{"compound": "NaLi2TiCl6", "space_group": "P1", "method": "r²SCAN+U", "energy above the hull (EAH) [meV atom⁻¹]": 11, "crystal density [g cm⁻³]": 2.32}
{"compound": "Cs2H6TeO6Cl2", "space_group": "P2_1/c", "system": "hole carriers", "method": "r²SCAN + spin-orbit coupling", "remark": "The holes are so heavy that they may hop rather than move in bands, which the calculation assumes", "thermopower at 300 K for a doping level of 1e+18 cm⁻³ [μV K⁻¹]": 762, "thermopower at 300 K for a doping level of 1e+19 cm⁻³ [μV K⁻¹]": 564, "thermopower at 300 K for a doping level of 1e+20 cm⁻³ [μV K⁻¹]": 365, "thermopower at 300 K for a doping level of 1e+21 cm⁻³ [μV K⁻¹]": 165}
{"compound": "IrO2", "space_group": "P42/mnm", "system": "+2% uniaxial strain along [110], other dimensions held", "lab value": "unstrained IrO2 (rutile, P42/mnm): resistivity = 35 μΩ cm (bulk)", "method": "DFT-PBEsol", "intrinsic resistivity at 300 K [micro-ohm cm]": 8.8}
{"compound": "Rb2WO2F4", "space_group": "P2_1/m", "method": "DFT-r2SCAN", "net magnetization [μB/atom]": 0.00}
{"compound": "Ni2FePdO6", "space_group": "R3", "method": "r²SCAN+U", "C11 [GPa]": 306, "C12 [GPa]": 162, "C13 [GPa]": 143, "C33 [GPa]": 273, "C44 [GPa]": 66.7, "C14 [GPa]": 7.7}
{"compound": "In6N2P3As", "space_group": "Cm", "method": "PET-OMat-S (machine-learned potential)", "Debye temperature (elastic) [K]": 283.1}
{"compound": "monoclinic BiVO4(010) on an orthorhombic Gd3NbO7(010) substrate", "method": "r²SCAN+rVV10 with HSE06 band edges", "remark": "4f levels left out", "VBO (BiVO4 relative to Gd3NbO7) [eV]": -0.736, "CBO (BiVO4 relative to Gd3NbO7) [eV]": -1.86}
{"compound": "KAgMgSnO4", "space_group": "P2_1/c", "method": "r²SCAN+rVV10", "B_0 [GPa]": 114}
{"compound": "Hf2PS", "space_group": "R3m", "method": "DFT-r2SCAN", "imaginary part of the dielectric constant due to interband transitions at 3 eV": 6.1, "imaginary part of the dielectric constant due to interband transitions at 5 eV": 8.3}
{"compound": "Sr6RhSb2", "space_group": "P-62m", "method": "r²SCAN+rVV10", "crystal density [g cm⁻³]": 4.64}
{"compound": "ZrFe10Si2", "space_group": "C2/m", "system": "Sn(Si) defect, 1-in-4 replacement", "method": "DFT-HSE06", "N(E) within ~0.4 eV of E_F [states/eV per atom]": 0.369, "spin polarisation in the vicinity of the Fermi level [%]": -21.88, "total spin moment per cell [μ_B]": 51.23, "maximum site-projected spin moment [μ_B]": 3.070}
{"compound": "BiFeO3", "space_group": "Cc", "lab value": "BiFeO3 (perovskite): saturation moment per atom = 0.01 μB (in a saturating field, 5 K, weak ferromagnetism of canted antiferromagnet, epitaxial film, SQUID magnetometry)", "method": "DFT-r2SCAN", "net magnetization [μB/atom]": 0.00}
{"compound": "tetragonal Ba2SnO4(001) on a cubic CaS(100) substrate", "method": "r²SCAN+rVV10 with HSE06 band edges", "VBO (Ba2SnO4 relative to CaS) [eV]": -1.62, "CBO (Ba2SnO4 relative to CaS) [eV]": -0.593}
{"compound": "WZnAl2", "space_group": "I-4m2", "system": "biaxially strained by +2% in the (001) plane", "method": "DFT-HSE06", "cell volume per atom [A^3/atom]": 15.0}
{"compound": "CuGe2As3", "space_group": "Cm", "system": "Se substituting for As (next to 2 Cu and 2 Ge), 1 in 15", "method": "vdW-DF3-opt1", "N(E) within ~0.4 eV of E_F [states/eV per atom]": 0.196}
{"compound": "LaNb7O12", "space_group": "P2_1/c", "system": "conduction electrons", "method": "DFT-HSE06", "thermopower at 900 K for a doping level of 1e+18 cm⁻³ [μV K⁻¹]": -605, "thermopower at 900 K for a doping level of 1e+19 cm⁻³ [μV K⁻¹]": -512, "thermopower at 900 K for a doping level of 1e+20 cm⁻³ [μV K⁻¹]": -316, "thermopower at 900 K for a doping level of 1e+21 cm⁻³ [μV K⁻¹]": -122}